Simulation summary

Compound; Space group; System; experiment; Functional; Remark; Result
Ba₃InN; C2/m, no. 12; -; -; rev-vdW-DF2; -; "crystal density 5.15 g/cm^3; E_hull (compound itself excluded from the hull) -5 meV/atom; density of states at the Fermi level 0.83 per eV per atom"
Rb₂GeP₂; Ibam, no. 72; -; -; r2SCAN+rVV10; -; "electric field gradient Vzz at Rb 4.72 ×10²¹ V/m²; asymmetry parameter η of the Rb EFG tensor 0.75; absolute value of eQV_zz/h at the rubidium nucleus 15.2 MHz; position of the highest-frequency peak in the rubidium NQR spectrum 8.31 MHz; electric field gradient Vzz at Ge -1.49 ×10²¹ V/m²; asymmetry parameter η of the Ge EFG tensor 0.58"
SbSI; Pnma, no. 62; -; SbSI (phase not stated): formation enthalpy -25.4 kcal/mol (vapour pressure measurement); r2SCAN+rVV10; -; E_form -0.34 eV per atom
LiCaPuF₈; C2, no. 5; -; -; r2SCAN+U; -; "average Bader volume per Li atom 3.2 Å3; average Bader volume per Ca atom 11.4 Å3; average Bader volume per Pu atom 13.4 Å3; average Bader volume per F atom 14.4 Å3"
Ag₂HfTe₃; C2/m, no. 12; (100)-oriented surface, Ag-terminated, with Te beneath; -; r2SCAN+rVV10; -; calculated band gap energy at the crystal face 0.72 eV
Rb₂Ba₃I₈; C2/m, no. 12; -; -; r2SCAN+U ΔSCF, scaled to measurement; -; est. first 4f-to-5d transition energy of Ce(III) in absorption 3.19 eV
Pd₅CuAu₆; Immm, no. 71; -; -; r²SCAN; -; "electric field gradient Vzz at Cu 0.62 ×10²¹ V/m²; asymmetry parameter η of the Cu EFG tensor 0.40; absolute value of eQV_zz/h at the copper nucleus 3.28 MHz; position of the highest-frequency peak in the copper NQR spectrum 1.68 MHz"
Ba3(BO3)P; P63/mmc; F on O's site, in the growth that favours it most; -; r2SCAN with HSE06 band edges; -; defect formation energy at the valence band maximum (q = -1) 4.14 eV
Sc₂OsIr; Fm-3m, no. 225; (110)-oriented surface; -; r²SCAN; -; vacuum work function 4.21 eV
NbCu₃Po₄; P-43m, no. 215; (311)-oriented surface; -; r2SCAN+rVV10; may be polar; specific surface energy 0.68 J m⁻²
Li2Cd2O3; C2/m; -; -; r²SCAN; -; "crystal density 5.74 g/cm^3; E_hull (compound itself excluded from the hull) 53 meV/atom; E_coh per atom 3.48 eV per atom"
HfRu5Al4; P4/mmm; -; -; r²SCAN; -; density of states at the Fermi energy 0.70 per eV per atom
interface of Al₀.₉₃₇₅Ga₀.₀₆₂₅As₀.₆₈₇₅P₀.₃₁₂₅ with AlP on a (001) GaAs₀.₄₃₇₅P₀.₅₆₂₅ substrate; -; -; -; HSE06 with spin–orbit coupling; -; "conduction band offset of AlP with respect to Al₀.₉₃₇₅Ga₀.₀₆₂₅As₀.₆₈₇₅P₀.₃₁₂₅ -0.224 eV; valence band offset of Al₀.₉₃₇₅Ga₀.₀₆₂₅As₀.₆₈₇₅P₀.₃₁₂₅ with respect to AlP 0.454 eV; calculated energy gap of Al₀.₉₃₇₅Ga₀.₀₆₂₅As₀.₆₈₇₅P₀.₃₁₂₅ 1.892 eV; calculated energy gap of AlP 2.122 eV"
Sr₃NiIr₂O₉; P-3m1, no. 164; -; -; r2SCAN+U; -; "plasma energy ħω_p 1.89 eV; RMS Fermi velocity 3.03 ×10⁵ m/s; ρλ 42.5 ×10⁻¹⁶ Ω m²; minimum plasma energy ħω_p 1.13 eV; largest principal plasma frequency 2.18 eV; ρ × λ (best axis) 32.4 ×10⁻¹⁶ Ω m²"
La₅Ge₂C₂; Pbam, no. 55; -; -; r²SCAN; -; "orbital-resolved DOS at EF for La 5d (eV⁻¹ per La atom) 0.20; orbital-resolved DOS at EF for La 4f (eV⁻¹ per La atom) 0.032; orbital-resolved DOS at EF for Ge 4s (eV⁻¹ per Ge atom) 0.002; orbital-resolved DOS at EF for Ge 4p (eV⁻¹ per Ge atom) 0.080; orbital-resolved DOS at EF for C 2p (eV⁻¹ per C atom) 0.050"
Pt8Zn2Ga; C2/m; -; -; r²SCAN; -; ρ × λ (worst axis) 19.3 ×10⁻¹⁶ Ω m²